First-principles data

Task: estimate the PBEsol result for Mg3Zn3GeS8 [C2/m].
Answer: unit cell volume 526.1 Å³ and number of atoms in the cell 30

Task: estimate the r2SCAN+rVV10 result for AgInTe2 [I-42d].
Answer: unit cell volume (Z = 4) 535.0 Å³ and volume per atom 33.44 Å³

Task: estimate the PBE0 result for KSeF5 [I4mm].
Answer: unit cell volume (Z = 2) 363.9 Å³

Task: estimate the r2SCAN result for the Cu-Ag compound Cu8Ag [I4/mmm].
Answer: unit cell volume 218.2 Å³, number of atoms in the cell 18 and volume per atom 12.12 Å³

Q: What does HSE06 give for Ti3InB4 (titanium indium boride) [Pmmm]?
A: The unit cell volume (Z = 1) is 87.05 Å³.

Q: What does PBE give for InBeAs [P63/mmc]?
A: The unit cell volume (Z = 2) is 126.2 Å³.

Q: What does PBEsol give for Re2AgIn [P4/mmm]?
A: The unit cell volume (Z = 1) is 64.98 Å³.

Q: What does r2SCAN+rVV10 give for Hg4Cl3 (mercury chloride) [C2/m]?
A: The unit cell volume is 742.6 Å³, the number of atoms in the cell is 28 and the volume per atom is 26.52 Å³.

Q: What does BLYP give for Pb2HfTiO6 (lead hafnium titanium oxide) [R3m]?
A: The unit cell volume (hexagonal axes) is 424.5 Å³, the number of formula units Z is 3 and the volume per atom is 14.15 Å³.

Q: What does PET-MAD-S 1.6 (machine-learned potential) give for Cu3NbSe2S2 [Cmm2]?
A: The unit cell volume (Z = 2) is 347.9 Å³.

Task: estimate the PBEsol result for rutile HfO2 [P42/mnm].
Answer: unit cell volume 74.02 Å³ and number of atoms in the cell 6

Q: What does RPBE give for rock-salt HfN [Fm-3m]?
A: The unit cell volume (8 atoms) is 95.79 Å³.

Q: What does optPBE-vdW give for HfTiSn2C4 (hafnium titanium tin carbide) [P3m1]?
A: The unit cell volume is 126.0 Å³, the number of formula units Z is 1 and the volume per atom is 15.75 Å³.

Q: What does HISS+SOC give for Sn3GeO8 [Cmmm]?
A: The unit cell volume (24 atoms) is 265.3 Å³.

Task: estimate the r2SCAN result for B3 MgSe.
Answer: unit cell volume 209.4 Å³, number of formula units Z 4 and volume per atom 26.18 Å³

Q: What does SevenNet-0 (machine-learned potential) give for the Mn-Ga compound MnGa4 [Im-3m]?
A: The unit cell volume is 176.0 Å³ and the number of formula units Z is 2.

Q: What does AM05 give for AgBi2 [R-3m]?
A: The unit cell volume (hexagonal axes) is 236.9 Å³ and the number of atoms in the cell is 9.

Q: What does r2SCAN give for the Ca-Ga-Sn compound CaGaSn [P63/mmc]?
A: The unit cell volume (12 atoms) is 307.4 Å³.

Q: What does PET-OMAD-S (machine-learned potential) give for Si3Ge2Sn [Imm2]?
A: The unit cell volume (12 atoms) is 276.3 Å³.

Task: estimate the r2SCAN result for the Pt-Al compound Pt2Al [I4/mmm].
Answer: unit cell volume 87.42 Å³ and number of atoms in the cell 6

Task: estimate the HSE06 result for Na3GaF6 (sodium gallium fluoride) [Ia-3].
Answer: unit cell volume 1062 Å³ and number of formula units Z 8

Q: What does vdW-DF-C09 give for D022 HfAl3?
A: The unit cell volume is 137.1 Å³, the number of formula units Z is 2 and the volume per atom is 17.13 Å³.

Task: estimate the r2SCAN result for Mo4VRu [P4/mmm].
Answer: unit cell volume 89.66 Å³, number of atoms in the cell 6 and volume per atom 14.94 Å³

Q: What does r2SCAN give for Sc2IrO5 [Cc]?
A: The unit cell volume is 1103 Å³ and the number of formula units Z is 12.